formula  symmetry  system  theory  result
titanium platinum silicide Ti2PtSi2  P4/mbm  -  DFT-r2SCAN  elastic stiffness C11 341 GPa; elastic stiffness C12 128 GPa; elastic stiffness C13 126 GPa; elastic stiffness C33 225 GPa; elastic stiffness C44 120 GPa; elastic stiffness C66 115 GPa
nickel zinc germanide Ni4Zn3Ge  Im-3m  (110) slab  RPBE  O adsorption energy (RPBE) 0.59 eV; RPBE adsorption energy of CO -1.18 eV; DFT-RPBE adsorption energy of atomic oxygen minus that of CO 1.77 eV